First-principles data

At the r2SCAN level, Fe1 Hf6 Te2 (P-62m, No. 189) (remark: metallic, and in good metals electrons carry most of the heat) shows a Pugh's ratio B/G of 1.84, a longitudinal wave velocity of 4.20 km/s, a transverse elastic wave velocity vt of 2.35 km/s, an average speed of sound of 2.62 km/s, a Debye temperature TD of 286 K and a minimum lattice thermal conductivity of 0.66 W/m·K.

At the LDA level, Ge2 Nb1 (Pnma, No. 62) shows a magnetic moment per atom of 0.0 μB per atom.